Computed values

- Ag14AuBi (Amm2): r²SCAN bismuth electric field gradient (V<sub>zz</sub>) 13.6 ×10²¹ V/m², (V<sub>xx</sub> − V<sub>yy</sub>)/V<sub>zz</sub> at the Bi site 0.37, magnitude of the Bi quadrupole coupling constant 139 MHz, highest NQR transition frequency for Bi 22.9 MHz
- Ba<sub>2</sub>PaIrO<sub>6</sub> (No. 225): r²SCAN barium electric field gradient (V<sub>zz</sub>) 0.00 ×10²¹ V/m², protactinium electric field gradient (V<sub>zz</sub>) 0.00 ×10²¹ V/m², iridium electric field gradient (V<sub>zz</sub>) 0.00 ×10²¹ V/m², oxygen electric field gradient (V<sub>zz</sub>) 5.84 ×10²¹ V/m², (V<sub>xx</sub> − V<sub>yy</sub>)/V<sub>zz</sub> at the O site 0.00, magnitude of the O quadrupole coupling constant 3.62 MHz
- EuCrTeO6 (P-31c): r²SCAN chromium electric field gradient (V<sub>zz</sub>) 0.40 ×10²¹ V/m², (V<sub>xx</sub> − V<sub>yy</sub>)/V<sub>zz</sub> at the Cr site 0.04, magnitude of the Cr quadrupole coupling constant 1.43 MHz, highest NQR transition frequency for Cr 0.717 MHz, tellurium electric field gradient (V<sub>zz</sub>) 3.02 ×10²¹ V/m², (V<sub>xx</sub> − V<sub>yy</sub>)/V<sub>zz</sub> at the Te site 0.04
- La<sub>3</sub>YGe<sub>2</sub> (No. 71): r²SCAN yttrium electric field gradient (V<sub>zz</sub>) 10.6 ×10²¹ V/m², (V<sub>xx</sub> − V<sub>yy</sub>)/V<sub>zz</sub> at the Y site 0.68, germanium electric field gradient (V<sub>zz</sub>) 3.24 ×10²¹ V/m², (V<sub>xx</sub> − V<sub>yy</sub>)/V<sub>zz</sub> at the Ge site 0.90, magnitude of the Ge quadrupole coupling constant 15.3 MHz, highest NQR transition frequency for Ge 2.38 MHz